Simulation summary

compound, symmetry, functional, result
C14H12O8S4, P-1, rVV10, conventional cell volume 418.4 Å³; number of atoms in the cell 38
CrGe2, P6222, PET-OMat-S (machine-learned potential), conventional cell volume 127.2 Å³; number of atoms in the cell 9
Mg4In3Ge, No. 123, r2SCAN, conventional cell volume 172.5 Å³; number of formula units Z 1
VNbO4, No. 113, PBEsol, unit cell volume (12 atoms) 129.0 Å³
Zn7SnS4Se4, No. 65, MACE-MPA-0 (machine-learned potential), conventional cell volume 610.6 Å³; number of atoms in the cell 32
LaGeS, No. 129, PBEsol, cell volume (Z = 2) 140.1 Å³; volume per atom 23.35 Å³
Ca2HfRuO6, C2/m, PBEsol, conventional cell volume (20 atoms) 239.5 Å³; volume per atom 11.97 Å³
Nb3AsP2, No. 43, PET-OMat-S (machine-learned potential), unit cell volume (48 atoms) 803.4 Å³